DFT results

| crystal | space group | system | functional | remark | result | experiment |
|---|---|---|---|---|---|---|
| AlFe<sub>3</sub> | I4/mmm | - | r²SCAN with spin–orbit coupling | - | magneto-crystalline anisotropy energy density K<sub>MCA</sub> 1.95 MJ/m³; anisotropy energy E<sub>ani</sub> 0.20 meV per magnetic atom; magnetocrystalline anisotropy field μ₀H_A 2.8 T; magnetic hardness parameter κ 0.88; upper bound on (BH)_max 626 kJ/m³; magnetic polarization J (spin only) 1.77 T | AlFe3 (AlFe3-type ordered, Fm-3m): magnetic anisotropy constant = -0.008 MJ/m³ (298 K, K1, annealed, ordered); AlFe3 (Fm-3m): saturation magnetisation = 1.1 T (293 K) |
| cubic CdS(110)/AlInP<sub>2</sub>(100) [zincblende (110)] heterojunction, lattice match 3 | - | - | HSE06 | this method missed its lab check | valence band discontinuity ΔE<sub>v</sub> (positive if higher in CdS) -0.97 eV; conduction band discontinuity ΔE<sub>c</sub> (positive if higher in CdS) -1.04 eV | - |
| LiKSe | P-6m2 | at the lattice parameters of KLiS | r²SCAN+D3(BJ) | - | computed direct band gap 3.127 eV | - |
| La3CAs | Pm-3m | - | LDA | - | VRH Poisson's ratio 0.276; longitudinal wave speed c<sub>L</sub> in a polycrystal 4.303 km/s; polycrystalline shear wave velocity 2.392 km/s; Debye temperature from elastic constants 269.7 K | - |
| AlInMgTe<sub>4</sub> | I-4 | missing tellurium atom | HSE06 | - | (2+/0) charge transition level above the VBM 0.70 eV; (2+/0) charge transition level below the CBM 1.49 eV | - |
| BiTl<sub>2</sub>Ag<sub>3</sub>O<sub>6</sub> | C2/m | - | vdW-DF-cx | - | computed direct band gap 1.377 eV | - |
| C<sub>12</sub>H<sub>12</sub>FNO<sub>3</sub> | P-1 | - | r²SCAN+rVV10 | - | 24 component of the elastic stiffness tensor in Voigt notation 0.9 GPa; 25 component of the elastic stiffness tensor in Voigt notation 2.0 GPa; 26 component of the elastic stiffness tensor in Voigt notation 0.3 GPa; 34 component of the elastic stiffness tensor in Voigt notation 10.8 GPa; 35 component of the elastic stiffness tensor in Voigt notation 4.3 GPa; 36 component of the elastic stiffness tensor in Voigt notation 3.0 GPa | - |
| PuTh<sub>2</sub>Sr<sub>3</sub>N<sub>6</sub> | C2/m | - | r2SCAN | - | distance to the convex hull 18 meV atom⁻¹; energy of cohesion 5.55 eV atom⁻¹; crystal density 8.23 g/cm^3; SOC-corrected formation energy -1.460 eV atom⁻¹ | - |